Computed values

With HSE03, we obtain for the strontium bismuth oxide Sr7Bi3O2 (space group I4/mmm, No. 139) a unit cell volume (24 atoms) of 732.7 Å³.
With DFT (PBEsol), we obtain for the Nb-Al compound Nb8Al (space group I4/mmm, No. 139) a volume of the conventional unit cell of 312.0 Å³ and a number of formula units Z of 2.
Calculations on CsTcCl5 (space group Pmmn) with r2SCAN+rVV10 yield a unit cell volume of 378.8 Å³ and a number of formula units Z of 2.
Calculations on the tungsten aluminum carbide W8Al3C (space group P422, No. 89) with MS-PBEl yield a cell volume V (12 atoms) of 171.9 Å³ and a volume per atom of 14.33 Å³.